We ran DFT (PBE) on zinc-blende magnesium selenide and found that its unit cell volume is 215.6 Å³, its number of formula units Z is 4 and its volume per atom is 26.95 Å³.
We ran SevenNet-0 (machine-learned potential) on InAl4N5 (R3m) and found that its unit cell volume (hexagonal axes) is 350.3 Å³ and its number of formula units Z is 3.
We ran r2SCAN meta-GGA on Ti2InAlC (P4/mmm) and found that its unit-cell volume (Z = 1) is 73.80 Å³ and its volume per atom is 14.76 Å³.
We ran PET-OMat-S (machine-learned potential) on V2GeSi3 (C2) and found that its unit cell volume (12 atoms) is 159.7 Å³.
We ran r2SCAN+rVV10 on Ag2CuPuCl8 (P-1) and found that its unit cell volume is 286.9 Å³ and its number of formula units Z is 1.
We ran DFT (PBEsol) on Hg3TeSe2 (Pm) and found that its unit cell volume (Z = 2) is 369.9 Å³ and its volume per atom is 30.83 Å³.
We ran r2SCAN meta-GGA on ZrNi2Si2 (I4/mmm) and found that its unit cell volume is 135.6 Å³ and its number of formula units Z is 2.
We ran r2SCAN+rVV10 on NiCuAl (Imm2) and found that its cell volume (6 atoms) is 69.97 Å³.
When TiRhSi (P6_3/mmc) is calculated with DFT (PBEsol), the unit cell volume (6 atoms) is 82.34 Å³ and the volume per atom is 13.72 Å³.
We ran PET-OMat-S (machine-learned potential) on Ta2PdSb3 (P-4m2) and found that its volume of the conventional unit cell is 124.2 Å³, its number of atoms in the cell is 6 and its volume per atom is 20.70 Å³.
When HfZrS4 (P2_1/m) is calculated with r2SCAN meta-GGA, the unit cell volume (12 atoms) is 243.8 Å³.
We ran r2SCAN meta-GGA on Sm6RuO12 (R-3) and found that its volume of the conventional unit cell (hexagonal axes, 57 atoms) is 825.4 Å³.
We ran PBEsol+D3(BJ) on xenon (Fm-3m) and found that its conventional cell volume is 216.2 Å³ and its number of atoms in the cell is 4.
When TiZnCu (P6/mmm) is calculated with DFT (PBEsol), the unit cell volume is 162.9 Å³ and the number of formula units Z is 4.
We ran r2SCAN meta-GGA on Zn3AgCu2 (P4/mmm) and found that its volume of the conventional unit cell is 80.88 Å³ and its number of formula units Z is 1.
When Ga4O5 (Pnma) is calculated with r2SCAN meta-GGA, the unit-cell volume (36 atoms) is 510.8 Å³.
We ran r2SCAN meta-GGA on Cs2Rb7I9 (Amm2) and found that its conventional cell volume is 2090 Å³ and its number of atoms in the cell is 36.
When CsGe3P3 (C2/m) is calculated with r2SCAN+rVV10, the unit-cell volume (28 atoms) is 719.6 Å³ and the volume per atom is 25.70 Å³.
We ran r2SCAN meta-GGA on RbTi(SO4)2 (C2/m) and found that its unit cell volume (Z = 2) is 380.6 Å³.
We ran HSE06 hybrid DFT on Ir2Ni (P-3m1) (remark: doubtful) and found that its unit cell volume is 40.20 Å³ and its number of formula units Z is 1.
We ran SCAN on MgZnO2 (P-6m2) and found that its cell volume (4 atoms) is 44.29 Å³.
We ran PET-OMat-S (machine-learned potential) on Ti2Mg (P6_3/mmc) and found that its unit cell volume is 110.8 Å³ and its number of formula units Z is 2.
We ran r2SCAN+SOC on Ti2NbB2 (P4/mbm) and found that its conventional cell volume (10 atoms) is 120.4 Å³.
We ran r2SCAN meta-GGA on Sr3O2 (P4/nmm) and found that its unit-cell volume is 1874 Å³ and its number of formula units Z is 16.
We ran HSE06 hybrid DFT on LaY3Hf4O14 (R-3m) and found that its volume of the unit cell (hexagonal axes) is 868.1 Å³, its number of formula units Z is 3 and its volume per atom is 13.15 Å³.
When CsCl-type CuPd is calculated with DFT (PBEsol), the cell volume (Z = 1) is 25.97 Å³.
We ran DFT (PBEsol) on B3 zirconium carbide and found that its volume of the conventional unit cell (Z = 4) is 127.8 Å³.
We ran r2SCAN+rVV10 on Rb2HfW3O12 (R-3m) and found that its cell volume (hexagonal axes, 54 atoms) is 834.8 Å³ and its volume per atom is 15.46 Å³.
When Li3AlAs2Mo2O14 (P-1) is calculated with MACE-MPA-0 (machine-learned potential), the cell volume V is 258.9 Å³ and the number of formula units Z is 1.
We ran DFT (PBEsol) on WGeC2 (P-4m2) and found that its cell volume V (4 atoms) is 50.68 Å³ and its volume per atom is 12.67 Å³.
We ran r2SCAN meta-GGA on SrScInSnO6 (R3) and found that its unit cell volume (hexagonal axes) is 397.5 Å³ and its number of formula units Z is 3.
When copper disulfide (Pnma) is calculated with r2SCAN meta-GGA, the volume of the conventional unit cell (12 atoms) is 226.7 Å³ and the volume per atom is 18.89 Å³.